Simulation summary

Sr2CoIrIn4 (#38) / PET-OMat-S (machine-learned potential) / cell volume V 391.1 Å³ / number of formula units Z 2